First-principles data

With HSE06 + spin-orbit coupling, we obtain for n-type conduction in hexagonal Y2O2S a Seebeck coefficient α for a doping density of 1e+18/cm³ at 900 K of -659 uV/K, a Seebeck coefficient α for a doping density of 1e+19/cm³ at 900 K of -461 uV/K, a Seebeck coefficient α for a doping density of 1e+20/cm³ at 900 K of -269 uV/K and a Seebeck coefficient α for a doping density of 1e+21/cm³ at 900 K of -116 uV/K.
With r²SCAN, we obtain for orthorhombic Fe5Zn3 (Cmmm, no. 65) an unscreened Drude plasma energy of 5.27 eV, a minimum unscreened plasma energy over polarizations of 4.78 eV, a position of the lowest plasmon resonance of 15.04 eV, a plasmonic quality factor −ε1/ε2 at 633 nm of 0.42, a percentage of solar radiation absorbed by an opaque slab of 35 % and a visible transmittance T_vis at a film thickness of 10 nm of 25 %.
In the lab, MgIn2Te4 (β-Cu2HgI4 type, I-42m) shows a density of 5.39 g/cm³. With r2SCAN+rVV10, we obtain for MgIn2Te4 (R-3m) an E above hull of 11 meV per atom, a crystal binding energy relative to isolated atoms of 3.04 eV/atom, a mass per unit volume of 5.31 g/cm³ and a formation energy with SOC of -0.590 eV/atom.
With HSE, we obtain for an oxygen atom occupying an arsenic lattice site in rhombohedral ZnAlAsS (R3m, no. 160) a (+/−) CTL above the VBM of 1.72 eV and a (+/−) CTL below the CBM of 0.55 eV.